Calculated properties

1. Na2TiO3 (C2/m): HSE06 heat of formation -2.5 eV atom⁻¹ [experimental value: Na2TiO3 (phase not stated): formation enthalpy -380 kcal/mol (298 K)]